Computed values

[PBEsol+DMFT] CoPt3Si8 (Pm-3m): Sommerfeld coefficient γ = 4.50 mJ/(mol K²)